Calculated properties

Within r²SCAN, titanium tantalum carbide (Ti<sub>2</sub>TaC<sub>2</sub>) in #15 (remark: metallic, and in good metals electrons carry most of the heat) is found to have an electronic part of the thermal conductivity at room temperature derived from the electrical resistivity via the W–F law of 31 W/(m·K), a Pugh's ratio B/G of 1.48, a P-wave velocity V<sub>P</sub> of 6.91 km s⁻¹, a shear-wave speed c<sub>s</sub> of 4.12 km s⁻¹, a v<sub>m</sub> of 4.56 km s⁻¹, a T<sub>Debye</sub> of 585 K and a κ<sub>ph</sub>,min of 1.6 W/(m·K).

intermetallic ZrTi<sub>2</sub>Ag in #123 was studied in r²SCAN (remark: metallic, and in good metals electrons carry most of the heat), where its electronic part of the thermal conductivity at room temperature derived from the electrical resistivity via the W–F law equals 16 W/(m·K), its Pugh's ratio B/G equals 2.04, its P-wave velocity V<sub>P</sub> equals 4.79 km s⁻¹, its shear-wave speed c<sub>s</sub> equals 2.61 km s⁻¹, its v<sub>m</sub> equals 2.91 km s⁻¹, its T<sub>Debye</sub> equals 326 K and its κ<sub>ph</sub>,min equals 0.79 W/(m·K).

palladium selenide (Pd<sub>7</sub>Se<sub>4</sub>) in #18 (for T = 300 K) was studied in r²SCAN (remark: metallic, and in good metals electrons carry most of the heat; the lattice part leaves out scattering by electrons, so may be too high), where its electronic part of the thermal conductivity at room temperature derived from the electrical resistivity via the W–F law equals 7.9 W/(m·K), its grain-interior phonon thermal conductivity parallel to a at 100 nm grain size equals 1.0 W/(m·K), its intragrain lattice thermal conductivity along b for a grain size of 100 nm equals 1.2 W/(m·K) and its lattice contribution to the thermal conductivity along c within one grain of size 100 nm equals 1.5 W/(m·K).

Within r²SCAN, inverse Heusler Fe<sub>2</sub>CoGe (for T = 300 K) (remark: metallic, and in good metals electrons carry most of the heat; the lattice part leaves out scattering by electrons, so may be too high) is found to have a Wiedemann–Franz estimate of the electron thermal conductivity in PBEsol at room temperature of 56 W/(m·K), a κ<sub>lat</sub> of 17 W/(m·K), a monoisotopic lattice thermal conductivity of 17 W/(m·K), a lattice thermal conductivity at a crystallite size of 100 nm of 14 W/(m·K), a phononic thermal diffusivity of 5.1 mm²/s, a volumetric heat capacity at constant volume of 3.29 MJ/(m³ K) and an anharmonic phonon line width in % of frequency (heat-capacity-weighted average) of 0.84.

Within r²SCAN, intermetallic Nb<sub>3</sub>In in #63 (remark: metallic, and in good metals electrons carry most of the heat) is found to have an electronic part of the thermal conductivity at room temperature derived from the electrical resistivity via the W–F law of 13 W/(m·K), a Pugh's ratio B/G of 2.64, a P-wave velocity V<sub>P</sub> of 5.20 km s⁻¹, a shear-wave speed c<sub>s</sub> of 2.61 km s⁻¹, a v<sub>m</sub> of 2.92 km s⁻¹, a T<sub>Debye</sub> of 328 K and a κ<sub>ph</sub>,min of 0.82 W/(m·K).

magnesium palladium platinum boride (Mg<sub>2</sub>Pd<sub>2</sub>Pt<sub>4</sub>B) in #139 was studied in r²SCAN (remark: metallic, and in good metals electrons carry most of the heat), where its electronic part of the thermal conductivity at room temperature derived from the electrical resistivity via the W–F law equals 53 W/(m·K), its Pugh's ratio B/G equals 3.00, its P-wave velocity V<sub>P</sub> equals 4.50 km s⁻¹, its shear-wave speed c<sub>s</sub> equals 2.16 km s⁻¹, its v<sub>m</sub> equals 2.43 km s⁻¹, its T<sub>Debye</sub> equals 296 K and its κ<sub>ph</sub>,min equals 0.82 W/(m·K).

Ta<sub>3</sub>SiC<sub>2</sub> in #194 was studied in r²SCAN (remark: metallic, and in good metals electrons carry most of the heat), where its electronic part of the thermal conductivity at room temperature derived from the electrical resistivity via the W–F law equals 14 W/(m·K), its Pugh's ratio B/G equals 2.60, its P-wave velocity V<sub>P</sub> equals 5.58 km s⁻¹, its shear-wave speed c<sub>s</sub> equals 2.82 km s⁻¹, its v<sub>m</sub> equals 3.16 km s⁻¹, its T<sub>Debye</sub> equals 402 K and its κ<sub>ph</sub>,min equals 1.1 W/(m·K).

intermetallic Sc<sub>3</sub>Mg<sub>2</sub>Ag in #123 was studied in r²SCAN (remark: metallic, and in good metals electrons carry most of the heat), where its electronic part of the thermal conductivity at room temperature derived from the electrical resistivity via the W–F law equals 24 W/(m·K), its Pugh's ratio B/G equals 1.87, its P-wave velocity V<sub>P</sub> equals 5.31 km s⁻¹, its shear-wave speed c<sub>s</sub> equals 2.97 km s⁻¹, its v<sub>m</sub> equals 3.30 km s⁻¹, its T<sub>Debye</sub> equals 350 K and its κ<sub>ph</sub>,min equals 0.79 W/(m·K).